With r2SCAN, we obtain for CePtIn2 in Cmcm a volume per atom of 23.3 Å³/atom.